{"compound": "La2 P1 Sr1", "space_group": "R-3m", "method": "r2SCAN+rVV10", "conventional cell volume (hexagonal axes, Z = 3) [Å³]": 474.1}
{"compound": "CeIrH3", "space_group": "Cmcm", "method": "DFT-r2SCAN", "conventional cell volume [Å³]": 224.2, "number of formula units Z": 4}